First-principles data

NaMnF3 (Pm-3m)
functional: DFT-PBE
remark: not the ground state
magnetic moment: 5.0 μB/formula unit

CaSn2I6 (R-3m, #166)
functional: r2SCAN+rVV10
magnetic moment: 0.00 μB/formula unit